DFT results

Q: What does WC give for Li4S4Zr (No. 121)?
A: The unit cell volume (Z = 2) is 392.9 Å³.